Computed values

When ZnAuRhMg in Pmmm, #47 is calculated with r2SCAN meta-GGA, the energy above hull is 12 meV/atom, the cohesive energy is 3.52 eV/atom, the states at Fermi level is 0.23 per eV per atom, the unenhanced Sommerfeld coefficient is 2.20 mJ/(mol K²), the density is 10.81 g/cm³ and the formation energy with spin-orbit coupling is -0.521 eV/atom.
We ran r2SCAN meta-GGA on CoNb₂B₂ in P4/mbm, #127 and found that its energy above hull is 17 meV/atom, its cohesive energy is 6.66 eV/atom, its states at Fermi level is 0.31 per eV per atom, its unenhanced Sommerfeld coefficient is 3.60 mJ/(mol K²) and its density is 7.81 g/cm³.
When La₄SiPSe₂ in P2/m, #10 is calculated with r²SCAN+rVV10, the energy above hull is 11 meV/atom, the cohesive energy is 5.68 eV/atom, the states at Fermi level is 0.27 per eV per atom, the unenhanced Sommerfeld coefficient is 5.20 mJ/(mol K²) and the density is 5.58 g/cm³.
We ran r2SCAN meta-GGA on Na3Hg2PdO6 in C2/m and found that its energy above hull is 72 meV/atom, its cohesive energy is 3.02 eV/atom, its states at Fermi level is 0.17 per eV per atom, its unenhanced Sommerfeld coefficient is 4.8 mJ/(mol K²), its density is 7.30 g/cm³ and its formation energy with spin-orbit coupling is -0.910 eV/atom.
We ran r2SCAN meta-GGA on V2RhPd3 in Pmm2 and found that its energy above hull is 43 meV/atom, its cohesive energy is 4.81 eV/atom, its states at Fermi level is 0.75 per eV per atom, its unenhanced Sommerfeld coefficient is 10.56 mJ/(mol K²) and its density is 10.23 g/cm³.
We ran r²SCAN+rVV10 on Ba3YTe4 in Cmmm and found that its energy above hull is 52 meV/atom, its cohesive energy is 4.56 eV/atom, its states at Fermi level is 0.31 per eV per atom, its unenhanced Sommerfeld coefficient is 5.84 mJ/(mol K²), its density is 5.43 g/cm³ and its formation energy with spin-orbit coupling is -1.921 eV/atom.
When Al₆NiCo₅ in Cmmm, #65 is calculated with r2SCAN meta-GGA, the energy above hull is 1 meV/atom, the cohesive energy is 4.71 eV/atom, the states at Fermi level is 0.23 per eV per atom, the unenhanced Sommerfeld coefficient is 6.6 mJ/(mol K²) and the density is 6.20 g/cm³.
When Ga₂Pd₇La₃ in I4/mmm, #139 is calculated with r2SCAN meta-GGA, the energy above hull is 88 meV/atom, the cohesive energy is 4.64 eV/atom, the states at Fermi level is 0.43 per eV per atom, the unenhanced Sommerfeld coefficient is 12.2 mJ/(mol K²) and the density is 8.89 g/cm³.
Experiment gives CdTe (F-43m) a cohesive energy of 2.06 eV per atom (heats of formation), a density of 5.9 g/cm³ (298 K) and a formation enthalpy of -24 kcal/mol, or -0.52 eV/atom (300 K). We ran r²SCAN+rVV10 on rocksalt cadmium(II) telluride (CdTe) and found that its energy above hull is 119 meV/atom, its cohesive energy is 2.31 eV/atom, its states at Fermi level is 0.42 per eV per atom, its unenhanced Sommerfeld coefficient is 2.00 mJ/(mol K²), its density is 7.22 g/cm³ and its formation energy with spin-orbit coupling is -0.393 eV/atom.
We ran r2SCAN meta-GGA on AlZnTi₃ in Cmcm, #63 and found that its energy above hull is 23 meV/atom, its cohesive energy is 4.11 eV/atom, its states at Fermi level is 0.46 per eV per atom, its unenhanced Sommerfeld coefficient is 5.45 mJ/(mol K²) and its density is 4.86 g/cm³.
When Ni₃Co₂Fe₅ in C2/m, #12 is calculated with r2SCAN meta-GGA, the energy above hull is 67 meV/atom, the cohesive energy is 4.76 eV/atom, the states at Fermi level is 0.58 per eV per atom, the unenhanced Sommerfeld coefficient is 13.7 mJ/(mol K²) and the density is 8.35 g/cm³.
We ran r2SCAN meta-GGA on PtVHf₂ in P4/mmm, #123 and found that its energy above hull is 59 meV/atom, its cohesive energy is 6.37 eV/atom, its states at Fermi level is 0.66 per eV per atom, its unenhanced Sommerfeld coefficient is 6.28 mJ/(mol K²), its density is 13.85 g/cm³ and its formation energy with spin-orbit coupling is -0.607 eV/atom.
We ran r2SCAN meta-GGA on Zr8C3P2N3 in P-3m1 and found that its energy above hull is 93 meV/atom, its cohesive energy is 7.04 eV/atom, its states at Fermi level is 0.21 per eV per atom, its unenhanced Sommerfeld coefficient is 8.0 mJ/(mol K²) and its density is 6.45 g/cm³.
When Au₂Cu₃Ge in Cmmm, #65 is calculated with r2SCAN meta-GGA, the energy above hull is 74 meV/atom, the cohesive energy is 3.70 eV/atom, the states at Fermi level is 0.28 per eV per atom, the unenhanced Sommerfeld coefficient is 4.02 mJ/(mol K²), the density is 12.67 g/cm³ and the formation energy with spin-orbit coupling is 0.024 eV/atom.
When La₄SrTe₅ in C2/m, #12 is calculated with r²SCAN+rVV10, the energy above hull is 18 meV/atom, the cohesive energy is 5.00 eV/atom, the states at Fermi level is 0.55 per eV per atom, the unenhanced Sommerfeld coefficient is 12.9 mJ/(mol K²), the density is 6.22 g/cm³ and the formation energy with spin-orbit coupling is -1.857 eV/atom.
We ran r2SCAN meta-GGA on SnAl₅Sr₃Ba₂ in P6̄m2, #187 and found that its energy above hull is 0.0 meV/atom, its cohesive energy is 3.23 eV/atom, its states at Fermi level is 0.24 per eV per atom, its unenhanced Sommerfeld coefficient is 6.3 mJ/(mol K²), its density is 3.95 g/cm³ and its formation energy with spin-orbit coupling is -0.440 eV/atom.
When AlInNi₆ in P4/mmm, #123 is calculated with r2SCAN meta-GGA, the energy above hull is 41 meV/atom, the cohesive energy is 4.47 eV/atom, the states at Fermi level is 0.56 per eV per atom, the unenhanced Sommerfeld coefficient is 10.56 mJ/(mol K²) and the density is 8.69 g/cm³.
We ran r2SCAN meta-GGA on Pa₂CeLiSe₄ in P2/m, #10 and found that its energy above hull is 28 meV/atom, its cohesive energy is 5.17 eV/atom, its states at Fermi level is 0.53 per eV per atom, its unenhanced Sommerfeld coefficient is 10.00 mJ/(mol K²), its density is 7.75 g/cm³ and its formation energy with spin-orbit coupling is -1.606 eV/atom.
When ZnNiHf₄ in P4/mcc, #124 is calculated with r2SCAN meta-GGA, the energy above hull is 45 meV/atom, the cohesive energy is 5.48 eV/atom, the states at Fermi level is 1.21 per eV per atom, the unenhanced Sommerfeld coefficient is 17.10 mJ/(mol K²), the density is 12.5 g/cm³ and the formation energy with spin-orbit coupling is -0.228 eV/atom.
We ran r2SCAN meta-GGA on MnIr2Zn in Fm-3m and found that its energy above hull is 15 meV/atom, its cohesive energy is 5.08 eV/atom, its states at Fermi level is 0.53 per eV per atom, its unenhanced Sommerfeld coefficient is 5.00 mJ/(mol K²), its density is 15.43 g/cm³ and its formation energy with spin-orbit coupling is -0.325 eV/atom.
When Mn₂TaB₄ in Immm, #71 is calculated with r2SCAN meta-GGA, the energy above hull is 0.0 meV/atom, the cohesive energy is 6.20 eV/atom, the states at Fermi level is 0.24 per eV per atom, the unenhanced Sommerfeld coefficient is 3.99 mJ/(mol K²), the density is 8.99 g/cm³ and the formation energy with spin-orbit coupling is -0.597 eV/atom.
When Rh₂Sr₂P in C2/c, #15 is calculated with r2SCAN meta-GGA, the energy above hull is 36 meV/atom, the cohesive energy is 4.32 eV/atom, the states at Fermi level is 0.10 per eV per atom, the unenhanced Sommerfeld coefficient is 1.20 mJ/(mol K²) and the density is 6.21 g/cm³.
When GdNiGeSi in Cmcm is calculated with r2SCAN meta-GGA, the energy above hull is 0.0 meV/atom, the cohesive energy is 5.13 eV/atom, the states at Fermi level is 0.33 per eV per atom, the unenhanced Sommerfeld coefficient is 3.12 mJ/(mol K²) and the density is 7.72 g/cm³.
We ran r2SCAN meta-GGA on Pb₂LiSbS₄ in Imma, #74 and found that its energy above hull is 59 meV/atom, its cohesive energy is 3.36 eV/atom, its states at Fermi level is 0.003 per eV per atom, its unenhanced Sommerfeld coefficient is 0.048 mJ/(mol K²), its density is 5.96 g/cm³ and its formation energy with spin-orbit coupling is -0.607 eV/atom.
We ran r2SCAN meta-GGA on Ca3Ni8Cu in R-3m and found that its energy above hull is 3 meV/atom, its cohesive energy is 4.06 eV/atom, its states at Fermi level is 0.67 per eV per atom, its unenhanced Sommerfeld coefficient is 19.0 mJ/(mol K²) and its density is 6.30 g/cm³.
When RhPtIn2 in P4/mmm is calculated with r2SCAN meta-GGA, the energy above hull is 75 meV/atom, the cohesive energy is 4.47 eV/atom, the states at Fermi level is 0.34 per eV per atom, the unenhanced Sommerfeld coefficient is 3.20 mJ/(mol K²), the density is 12.86 g/cm³ and the formation energy with spin-orbit coupling is -0.476 eV/atom.
When In₃Mg₆Ba₂ in P6̄2m, #189 is calculated with r2SCAN meta-GGA, the energy above hull is 64 meV/atom, the cohesive energy is 2.21 eV/atom, the states at Fermi level is 0.63 per eV per atom, the unenhanced Sommerfeld coefficient is 16.3 mJ/(mol K²) and the density is 3.79 g/cm³.
When CuCaSrSb₂ in Cmc2₁, #36 is calculated with r²SCAN+rVV10, the energy above hull is 87 meV/atom, the cohesive energy is 3.63 eV/atom, the states at Fermi level is 0.53 per eV per atom, the unenhanced Sommerfeld coefficient is 6.30 mJ/(mol K²), the density is 5.13 g/cm³ and the formation energy with spin-orbit coupling is -0.856 eV/atom.
We ran r2SCAN meta-GGA on La3FeC4 in C2/m and found that its energy above hull is 38 meV/atom, its cohesive energy is 6.10 eV/atom, its states at Fermi level is 0.31 per eV per atom, its unenhanced Sommerfeld coefficient is 5.84 mJ/(mol K²) and its density is 6.25 g/cm³.
We ran r2SCAN meta-GGA on HfPdCuZn in F-43m and found that its energy above hull is 56 meV/atom, its cohesive energy is 4.37 eV/atom, its states at Fermi level is 0.56 per eV per atom, its unenhanced Sommerfeld coefficient is 5.28 mJ/(mol K²), its density is 11.22 g/cm³ and its formation energy with spin-orbit coupling is -0.412 eV/atom.
We ran r2SCAN meta-GGA on Zn₂SrLi₂Ge₂ in R3̄m, #166 and found that its energy above hull is 0.0 meV/atom, its cohesive energy is 2.74 eV/atom, its states at Fermi level is 0.20 per eV per atom, its unenhanced Sommerfeld coefficient is 3.22 mJ/(mol K²) and its density is 4.62 g/cm³.
We ran r2SCAN meta-GGA on GaCuTi in P6₃/mmc, #194 and found that its energy above hull is 0.0 meV/atom, its cohesive energy is 4.19 eV/atom, its states at Fermi level is 0.61 per eV per atom, its unenhanced Sommerfeld coefficient is 4.29 mJ/(mol K²) and its density is 6.98 g/cm³.